Simulation summary

We ran DFT (LDA) on orthorhombic NiSi (Pnma, No. 62) and found that its density of electronic states g(E) within roughly 0.2 eV on either side of the Fermi level is 0.278 states/eV per atom. We ran DFT (r2SCAN) on NbCoAl5 (P4/mmm, No. 123) and found that its electric field gradient (EFG) Vzz at niobium nuclei is -4.64 ×10²¹ V/m², its Nb quadrupolar asymmetry parameter ηQ is 0.00, its modulus of the niobium nuclear quadrupole coupling e²Qq/h is 35.9 MHz, its highest zero-field quadrupole resonance frequency of the Nb nuclei is 5.98 MHz, its electric field gradient (EFG) Vzz at cobalt nuclei is 2.99 ×10²¹ V/m² and its Co quadrupolar asymmetry parameter ηQ is 0.00. We ran hybrid DFT (HSE06) on GaGeP (P3m1, No. 156) (strained +4.5% in shear between [0001] and [11-20]) and found that its wavenumber of the lowest-lying optical phonon at the Brillouin zone centre (negative if imaginary) is 65.80 cm⁻¹. We ran r2SCAN with HSE06 band edges on ErPt3 on 4H-SiC(0001) (remark: this method failed its lab check; 4f levels left out) and found that its n-type Schottky barrier height is 1.50 eV and its p-type Schottky barrier height is 1.63 eV. When Y5Ag4Au (P4/mmm, No. 123) is calculated with DFT (r2SCAN) (remark: metallic, and in good metals electrons carry most of the heat), the K/μ is 2.45, the P-wave velocity VP is 3.96 km s⁻¹, the transverse speed of sound is 2.03 km s⁻¹, the average speed of sound is 2.28 km s⁻¹, the Debye temp. is 236 K and the minimal lattice thermal conductivity (k_min) is 0.54 W/m-K. We ran DFT (r2SCAN) on LaMnGa3 (Pm-3m, No. 221) and found that its Néel transition temperature is 1000 K, its molecular-field ordering temperature is 1300 K, its Weiss temperature θW is -799 K, its magnon bandwidth W is 367 meV and its maximum magnon velocity is 140 km s⁻¹. When FeCu4S4 (I-42m, No. 121) (+3% [001] uniaxial strain) is calculated with MACE-MPA-0 (machine-learned potential), the average volume per atom is 17 Å^3/atom. We ran r2SCAN+U on V4O7F5 (P1, No. 1) and found that its calculated smallest direct gap is 1.25 eV. When monolayer SbI3 stacked on monolayer MoTe2 is calculated with r2SCAN+rVV10, the areal binding energy is 12.53 meV/Å^2, the vdW gap width is 3.843 Å and the interface dipole is -0.008 eV. We ran HSE06 + spin-orbit coupling on electrons in rock-salt PbSe (Fm-3m) and found that its maximum PF/τ at room temperature is 5.0 ×10¹⁰ W/(m K² s), its maximum PF/τ at 600 K is 20 ×10¹⁰ W/(m K² s) and its maximum PF/τ at 900 K is 43 ×10¹⁰ W/(m K² s). When Ni2Si3 (P63/mmc) (on the lattice of Pt2Si3) is calculated with DFT-PBEsol (remark: without LO-TO splitting), the highest-frequency Γ mode without LO–TO splitting is 259 cm⁻¹. When (CH4)(S8) (P4/n, No. 85) is calculated with r2SCAN+D4, the bulk modulus is 8 GPa. We ran hybrid DFT (HSE06) on ilmenite-type ZnSiO3 (R-3, No. 148) (+3.6% [0001] uniaxial strain) and found that its unit cell dimension a is 4.729 Å, its length of lattice vector c is 14.33 Å, its density is 5.079 g/cc, its average nearest-neighbor distance is 1.817 Å, its distance from silicon to the closest atom in its first coordination shell is 1.776 Å and its first-shell Si bond distance (max.) is 1.803 Å. Experimentally, unstrained ZnSiO3 (ilmenite, R-3) has a = 4.746, c = 13.757 Å and a density of 5.253 g/cm³ (X-ray density, powder X-ray diffraction). We ran r2SCAN+rVV10 on CaMg2SnCl8 (P2/m) and found that its shortest Mg–Cl distance is 2.49 Å, its shortest Ca–Cl distance is 2.70 Å and its shortest Sn–Cl distance is 2.80 Å. When the Zn0.25Mg0.75Se/Hg0.125Cd0.875S heterojunction on InP(001) is calculated with HSE06 + spin-orbit coupling, the CBM of Hg0.125Cd0.875S relative to Zn0.25Mg0.75Se is -1.16 eV, the VBM of Zn0.25Mg0.75Se relative to Hg0.125Cd0.875S is -0.111 eV, the calculated band gap Eg of Zn0.25Mg0.75Se is 3.11 eV and the calculated band gap Eg of Hg0.125Cd0.875S is 1.84 eV. We ran rVV10 on SiSSe (Ima2, No. 46) (under biaxial strain of +1% in the (010) plane) (remark: doubtful: it relaxed to a cell whose proportions differ from the given one's by over 8%) and found that its strain energy per atom is 0.825 meV/atom and its half-trace of the in-plane stress tensor (compression negative) is 0.500 GPa. We ran r2SCAN+U on Li4Cr3(CO3)6 (P-1, No. 2) and found that its average volume per atom is 10 Å^3/atom. We ran revPBE+D3 on Bi12TiO20 (I23) and found that its bulk modulus is 60 GPa. When Ba4HgI5 (Immm, No. 71) is calculated with r2SCAN+rVV10, the avg. Bader charge (Ba) is 1.40 e, the avg. Bader charge (Hg) is -1.63 e and the avg. Bader charge (I) is -0.79 e. We ran DFT (r2SCAN) on Mg3Pd4Ga (I4/mmm, No. 139) and found that its Drude plasma frequency is 6.61 eV, its Fermi-surface rms average of vF is 7.88 ×10⁵ m/s, its product of electrical resistivity ρ and carrier mean free path λ is 9.72 ×10⁻¹⁶ Ω m², its minimum plasma energy ħω_p is 6.19 eV, its maximum Drude plasma frequency is 7.37 eV and its resistivity scaling figure of merit ρλ for the best axis is 9.23 ×10⁻¹⁶ Ω m². We ran r2SCAN+rVV10 on SnIrSe4 (C2/m, No. 12) and found that its lightness (L*) is 66, its CIE 1976 a* coordinate is -3, its b* (CIELAB color) is -6 and its chroma C* is 6. We ran DFT (r2SCAN) on YNi4Sn (Cmmm) and found that its average volume per atom is 15 Å^3/atom. We ran hybrid DFT (HSE06) on VBr3 (P-1, No. 2) and found that its calculated energy gap is 2.3 eV. We ran HSE06 + spin-orbit coupling on holes in BiTe2 (C2/m) and found that its (S²σ/τ)_max at room temperature subject to abs(S) ≥ 100 μV/K is 5.9 ×10¹⁰ W/(m K² s). When PdTaF6 (I4/mmm, No. 139) is calculated with hybrid DFT (HSE06), the max. abs. magnetic moment per Pd atom (within atomic spheres) is 0.81 μ_B. We ran r2SCAN+rVV10 on C12H6N2O2S2 (P21/c, No. 14) and found that its electric field gradient (EFG) Vzz at oxygen nuclei is -13.3 ×10²¹ V/m², its O quadrupolar asymmetry parameter ηQ is 0.39, its modulus of the oxygen nuclear quadrupole coupling e²Qq/h is 8.23 MHz, its highest zero-field quadrupole resonance frequency of the O nuclei is 2.40 MHz, its electric field gradient (EFG) Vzz at nitrogen nuclei is -6.87 ×10²¹ V/m² and its N quadrupolar asymmetry parameter ηQ is 0.38. When a neutral nickel monovacancy (V_Ni) (next to 2 Al and 10 Ni) in Ni8Al (I4/mmm, No. 139) (27-atom supercell) is calculated with DFT (r2SCAN), the average outward breathing displacement of the defect's nearest neighbours is -0.021 Å and the maximum host-atom displacement Δr_max is 0.067 Å. When Rb2Sn(PO4)2 (P-3) is calculated with DFT (r2SCAN), the energy above the convex hull is 0.0 meV/atom, the E_coh per atom is 4.98 eV/atom, the density is 3.79 g/cc and the DFT+SOC formation energy is -2.348 eV/atom. We ran DFT (r2SCAN) on TcMn4Os3 (P-6m2, No. 187) and found that its calculated energy gap is 0.0 eV. When Sr6Bi3Sb (P21/c, No. 14) is calculated with r2SCAN shifted to the HSE06 gap + spin-orbit coupling, the RI at 589 nm (along b) is 3.26, the refractive index at 589 nm normal to the bc plane is 3.46 and the refractive index for 589 nm light polarised parallel to the c-axis is 3.57. When Hg2Cd2ZnTe5 (I-4m2) is calculated with HSE06 + spin-orbit coupling, the conductivity-to-relaxation-time ratio (undoped, a direction, 300 K) is 7.4e-06 ×10¹⁸ per Ω m s, the conductivity-to-relaxation-time ratio (undoped, a direction, 600 K) is 0.0077 ×10¹⁸ per Ω m s, the conductivity-to-relaxation-time ratio (undoped, a direction, 900 K) is 0.099 ×10¹⁸ per Ω m s, the intrinsic σ/τ along c at room temperature is 6.5e-06 ×10¹⁸ per Ω m s, the intrinsic σ/τ along c at 600 K is 0.0068 ×10¹⁸ per Ω m s and the intrinsic σ/τ along c at 900 K is 0.085 ×10¹⁸ per Ω m s. When Ti5Co4Ag (P4/mmm, No. 123) is calculated with DFT (r2SCAN), the average Bader volume of Ti is 10.4 Å³, the average Bader volume of Co is 16.8 Å³ and the average Bader volume of Ag is 21.7 Å³.